Calculated properties

r²SCAN+D4 predicts that LiSb₂Te₄ (space group R3̄m) has a conventional cell volume (hexagonal axes) of 630.2 Å³, a number of atoms in the cell of 21 and a volume per atom of 30.01 Å³.

r²SCAN predicts that Mg2Ir2LiZn3 (space group C222) has a cell volume of 228.8 Å³, a number of formula units Z of 2 and a volume per atom of 14.30 Å³.

rVV10 gives K₄SSe (space group C2/m) a cell volume (12 atoms) of 360.1 Å³.

r²SCAN+rVV10 gives Na2PdP2O7 (space group C2/c) a unit cell volume of 605.3 Å³ and a number of atoms in the cell of 48.

HSE06 predicts that AgCCuY₂ (space group P4/mmm) has a unit-cell volume of 95.60 Å³, a number of formula units Z of 1 and a volume per atom of 19.12 Å³.

r²SCAN predicts that AsGaO₈P₂ (space group P1) has a volume of the unit cell (Z = 2) of 331.4 Å³.

PBEsol gives Nb2TaC2 (space group C2/c) a cell volume V (20 atoms) of 256.0 Å³.

PET-OMat-S (machine-learned potential) predicts that Ba2Pd4PNSb2 (space group P4mm) (remark: doubtful: it relaxed to a cell whose proportions differ from the given one's by over 8%) has a volume of the unit cell of 226.3 Å³ and a number of atoms in the cell of 10.

r²SCAN+U gives F₈Fe₇Mg₄O₃₂S₈V (space group P1̄) a unit cell volume of 727.2 Å³ and a number of atoms in the cell of 60.

r²SCAN0 predicts that tetragonal cerium vanadate (space group I4₁/amd) has a volume of the conventional unit cell (Z = 4) of 351.4 Å³.

PBE predicts that CoRh (space group P6̄m2) has a cell volume (Z = 1) of 25.66 Å³.

PBEsol predicts that Rh4Co6NiRu (space group P-1) has a unit-cell volume (Z = 1) of 142.1 Å³.

HSE06 predicts that CuHgNaS₄Sn (space group I4̄) has a unit cell volume of 384.8 Å³ and a number of atoms in the cell of 16.

r²SCAN gives CCu₂ScW (space group P1̄) a cell volume V (40 atoms) of 527.6 Å³.

PBEsol gives La₂O₆PtZn (space group R3̄) a cell volume V (hexagonal axes, Z = 3) of 369.3 Å³.

PBEsol gives Al₂AuGeSr (space group I4mm) a unit cell volume of 205.2 Å³, a number of formula units Z of 2 and a volume per atom of 20.52 Å³.

r²SCAN+rVV10 predicts that MoS₂Te₆Ti₂W (space group Cm) has a conventional cell volume (24 atoms) of 592.0 Å³.

r²SCAN+SOC gives AgAl₂Pt₂Ru (space group P4̄m2) a unit cell volume (6 atoms) of 104.8 Å³.

rVV10 gives Se₂SnTe₂Ti (space group P2/m) a volume of the unit cell of 171.4 Å³ and a number of atoms in the cell of 6.

r²SCAN predicts that Ru₃Zn (space group P6̄m2) has a unit cell volume of 54.32 Å³ and a number of atoms in the cell of 4.

HSE06 predicts that As₂NbP₂Ta (space group P1) has a conventional cell volume (6 atoms) of 100.6 Å³.

PET-MAD-S 1.6 (machine-learned potential) predicts that TeSO6 (space group R-3) has a unit cell volume (hexagonal axes, 24 atoms) of 227.4 Å³ and a volume per atom of 9.474 Å³.

r²SCAN+rVV10 predicts that C9H7BN10 (space group P-1) has a cell volume of 567.5 Å³ and a number of atoms in the cell of 54.

PET-OMat-S (machine-learned potential) predicts that AlSnTi₂ (space group I4̄m2) has a unit cell volume (8 atoms) of 143.0 Å³ and a volume per atom of 17.87 Å³.

r²SCAN+rVV10 predicts that SnPbSeTe (space group P4/nmm) has a volume of the conventional unit cell (Z = 2) of 243.3 Å³ and a volume per atom of 30.41 Å³.

r²SCAN gives AuBiSr (space group P6₃mc) a conventional cell volume (6 atoms) of 179.5 Å³.

PBE gives Ge₂Si (space group I4₁/amd) a volume of the conventional unit cell (Z = 4) of 272.8 Å³.

PBEsol predicts that rutile magnesium fluoride has a cell volume V (6 atoms) of 65.88 Å³.

r²SCAN predicts that BaSc3Te6 (space group C2/m) has a volume of the unit cell (Z = 2) of 736.0 Å³ and a volume per atom of 36.80 Å³.

PET-OMat-S (machine-learned potential) predicts that PdPtTe10 (space group P-1) has a cell volume V of 358.5 Å³ and a number of atoms in the cell of 12.

r²SCAN gives CuLaPd (space group Pnma) a unit cell volume of 251.2 Å³, a number of formula units Z of 4 and a volume per atom of 20.93 Å³.

r²SCAN+rVV10 gives Ag₂CeTe₄Tl₂ (space group C2/m) a volume of the unit cell of 544.7 Å³ and a number of formula units Z of 2.